| compound | space group | method | result |
|---|---|---|---|
| calcium chlorite | C2/m | r2SCAN+rVV10 | cell volume V 225.5 Å³; number of atoms in the cell 14; volume per atom 16.11 Å³ |
| HfCo2 | Fd-3m | CHGNet 0.3.0 (machine-learned potential) | cell volume V (24 atoms) 323.8 Å³ |
| Ni3Rh2AgGa4Bi | P4/nmm | r2SCAN | cell volume V 319.9 Å³; number of formula units Z 2 |
| rubidium metaborate | R-3c | optB88-vdW | cell volume V (hexagonal axes) 1147 Å³; number of formula units Z 18 |
| LuAgSSe | R-3m | LDA | cell volume V (hexagonal axes, Z = 6) 503.4 Å³; volume per atom 20.97 Å³ |
| PbCoCu2O4 | P4/mmm | r2SCAN | cell volume V 107.6 Å³; number of atoms in the cell 8; volume per atom 13.45 Å³ |
| ordered Zr0.75Ti1.25N | Imm2 | r2SCAN | cell volume V 329.4 Å³; number of atoms in the cell 24 |
| NaScSTe | Cc | r2SCAN+SOC | cell volume V 412.8 Å³; number of atoms in the cell 16 |
| α-beryllium chloride | Ibam | PET-OMAD-S+D3(BJ) (machine-learned potential) | cell volume V 248.8 Å³; number of atoms in the cell 12; volume per atom 20.73 Å³ |
| ScSb3Se4Te2 | Cm | rev-vdW-DF2 | cell volume V (20 atoms) 562.4 Å³; volume per atom 28.12 Å³ |
| VGe2 | I4/mmm | WC | cell volume V 86.59 Å³; number of formula units Z 2 |
| Rb2Zn(SeO3)2 | R-3m | r2SCAN+rVV10 | cell volume V (hexagonal axes) 512.8 Å³; number of atoms in the cell 33; volume per atom 15.54 Å³ |
| YPtAu2 | P4/mmm | HSE06 | cell volume V (4 atoms) 76.29 Å³ |
| IrNi7 | Fm-3m | r2SCAN | cell volume V 356.4 Å³; number of atoms in the cell 32 |
| VGeSb | I4mm | LDA | cell volume V 97.93 Å³; number of formula units Z 2; volume per atom 16.32 Å³ |
| Ca2Ni2In | Cmmm | r2SCAN | cell volume V 213.9 Å³; number of atoms in the cell 10; volume per atom 21.39 Å³ |
| Cu2ZnAl | P4/mmm | r2SCAN | cell volume V (4 atoms) 50.56 Å³ |
| CuInC2O6 | R-3 | SevenNet-l3i5 (machine-learned potential) | cell volume V (hexagonal axes, Z = 3) 321.5 Å³ |
| Li5Ti4Nb5SiO25 | P1 | r2SCAN | cell volume V (Z = 1) 472.0 Å³ |
| Ga2Al3As3Sb2 | R3m | PBEsol | cell volume V (hexagonal axes) 760.5 Å³; number of formula units Z 3 |
| Nb5W | P4/mmm | SCAN+rVV10 | cell volume V (Z = 1) 103.7 Å³ |
| Pd5Cu2 | C2/m | MEAM (force field) | cell volume V (14 atoms) 191.1 Å³; volume per atom 13.65 Å³ |
| LuTeCl | C2/m | vdW-DF-cx | cell volume V (12 atoms) 366.1 Å³ |
| Ge2Ga2Te5 | P-3m1 | rev-vdW-DF2 | cell volume V (Z = 1) 244.0 Å³; volume per atom 27.11 Å³ |